Simulation summary

AlBN$_{2}$ [Pmc2$_{1}$, orthorhombic] by DFT-r2SCAN → maximum first-shell B–neighbour separation r$_{max}$ 1.685 angstrom